DFT results

We ran r²SCAN on Mg3Ag4Zn in I4/mmm and found that its mean atomic volume is 17.3 Å^3/atom. We ran PET-OMat-S (machine-learned potential) on PdPt in R-3m and found that its mean atomic volume is 15.4 Å^3/atom. We ran PBEsol+SOC on magnesium polonide in F-43m and found that its mean atomic volume is 36.8 Å^3/atom. We ran r²SCAN on GeNi₄Y in Cmmm and found that its mean atomic volume is 13.7 Å^3/atom. When Cu₂GeO₃ in P-1 is calculated with r²SCAN, the mean atomic volume is 11.7 Å^3/atom. We ran LDA on MnNF in Pmn21 and found that its mean atomic volume is 9.3 Å^3/atom. When a random alloy of Ge0.25Sn0.75Se in Pnma is calculated with r2SCAN+rVV10, the mean atomic volume is 26.4 Å^3/atom. We ran r2SCAN+rVV10 on LaNi₂Te₅Y in C2 and found that its mean atomic volume is 25.9 Å^3/atom. When As₄BaMg₂Sr₂ in C2/m is calculated with rev-vdW-DF2, the mean atomic volume is 28.1 Å^3/atom. When Fe₂MnNi₄Pt in P4/mmm is calculated with MACE-MPA-0 (machine-learned potential), the mean atomic volume is 12.1 Å^3/atom. When CoCuPt in Imm2 is calculated with r²SCAN, the mean atomic volume is 12.8 Å^3/atom. We ran r²SCAN on Mg₂S₃TeZn₂ in Cm and found that its mean atomic volume is 23.3 Å^3/atom.